Zn2Ni(BF4)2F6 (P-3), (0001) surface plane | r2SCAN+rVV10 | surface electron affinity χ from a semilocal functional 9.19 eV | surface ionization potential (semilocal DFT) 11.20 eV
Sr6YGa(BO3)6 (R-3), (3-2-12) surface | r2SCAN meta-GGA (remark: about 0.3 eV more on a face of like energy) | surface electron affinity χ from a semilocal functional 0.88 eV | surface ionization potential (semilocal DFT) 6.29 eV